Simulation summary

* In4S3 (Pnma, #62), temperature: 900, bands: hse06, carriers: holes, doping: 19: AMSET without the carriers' screening of phonons (r2SCAN's bands fitted to HSE06's, with spin-orbit coupling) p-type Seebeck coefficient S (10¹⁹ cm⁻³, 900 K, AMSET) 520 uV/K, p-type PF_max (AMSET, 900 K) 1.6 μW/(cm K²), AMSET best-axis power factor S²σ at optimal hole doping at 900 K 2.0 μW/(cm K²), AMSET p-type PF_best/PF_worst at 900 K and the optimal doping for the best axis 1.6, maximum p-type thermoelectric figure of merit at 900 K (assumed κL) 0.14